Calculated properties

Crystal & Symmetry & Theory & Result \\
\hline
Cs2TaOBr3Cl2 & Fmm2, No. 42 & r²SCAN & unit cell volume (Z = 4) 1199 Å³ \\
ScV3B8 & P6/mmm, No. 191 & r²SCAN & unit cell volume (12 atoms) 99.00 Å³ \\
Au6Pd & P4/mmm, No. 123 & EAM (force field) & unit cell volume 125.0 Å³; number of formula units Z 1 \\
Mg3Zn2O5 & Immm, No. 71 & rigid-ion Morse (force field) & unit cell volume 186.7 Å³; number of atoms in the cell 20 \\